crystal, space group, functional, result, expt.
Bi2PoSe2, R-3m, HSE06+D3, energy of formation -0.27 eV/atom, -
uvarovite (Ca3Cr2Si3O12), -, r2SCAN+U, shear modulus 96 GPa; Young's modulus 239 GPa, shear modulus = 92 GPa (uvarovite garnet)
Nb12GaSn3, Pmmm, r2SCAN, unscreened plasma energy of free electrons 3.07 eV; lowest plasmon 18.93 eV; sunlight absorbed by an opaque piece 39 %; daylight through a 10 nm film 19 %; width of hyperbolic range 0.00 eV; mean interband ε2 from 800 to 2500 nm 45, -
GaGeTe on MoSi2N4, -, HSE06 with r2SCAN's spin-orbit shift, theoretical lower sheet's gap 2.396 eV; theoretical upper sheet's gap 1.585 eV, -